Computed values

- Cs5MnO4 (space group P-1): DFT-r2SCAN cell volume V 526.8 Å³, number of formula units Z 2
- ordered GeS0.5Te0.5 (space group R3m): optB88-vdW cell volume V (hexagonal axes, 12 atoms) 308.3 Å³, volume per atom 25.69 Å³
- ZrPtGa (space group P63/mmc): r²SCAN+rVV10 cell volume V (Z = 2) 101.9 Å³
- Ba4NiFe3O12 (space group R-3m): r²SCAN+U cell volume V (hexagonal axes, 60 atoms) 773.4 Å³, volume per atom 12.89 Å³
- VTa4MoC6 (space group P-3m1): DFT-PBEsol cell volume V 125.6 Å³, number of atoms in the cell 12
- Cs2CrVBr6 (space group I4/mmm): r²SCAN+U+rVV10 cell volume V 609.2 Å³, number of formula units Z 2, volume per atom 30.46 Å³
- Zr3Mo2Ge3B (space group P63/mcm): DFT-r2SCAN cell volume V 289.4 Å³, number of atoms in the cell 18
- K2ThF6 (space group P-62m): DFT (LDA) cell volume V 132.5 Å³, number of formula units Z 1
- AlB2N3 (space group Fmm2): DFT (LDA) cell volume V 242.9 Å³, number of formula units Z 4, volume per atom 10.12 Å³
- SrZnH4 (space group I41/a): DFT-r2SCAN cell volume V (Z = 4) 298.3 Å³, volume per atom 12.43 Å³
- Cs3NiO2(O2)2 (space group P-1): r²SCAN+U cell volume V 447.6 Å³, number of atoms in the cell 20
- Sr2Zn4GeSi3 (space group P-4m2): PET-MAD-S 1.6 (machine-learned potential) cell volume V 193.2 Å³, number of formula units Z 1